Computed values

r2SCAN+rVV10 predicts that Sc2TaAs2N (P63/mmc) has a net spin moment of 0.00 Bohr magnetons per atom.

r²SCAN predicts that monoclinic dieuropium trioxide has a net spin moment of 2.40 Bohr magnetons per atom.